formula & method & remark & calculated gap with tail states [eV] \\
\hline
a-Al–Si–Y–O (21.7 at.% Al, 9.5 at.% Si, 6.9 at.% Y and 61.9 at.% O) & HSE06 & a learned potential made the glass & 5.299 \\
a-Si–Ta–Sc–O (15.3 at.% Si, 10.8 at.% Ta, 6.5 at.% Sc and 67.4 at.% O) & r2SCAN & a learned potential made the glass & 4.085 \\
a-Si–Al–O–N (22.7 at.% Si, 17.1 at.% Al, 38.5 at.% O and 21.7 at.% N) & HSE06 & a learned potential made the glass & 4.519 \\
amorphous Si66Y34 oxynitride with 40% N & HSE06 & a learned potential made the glass & 4.550 \\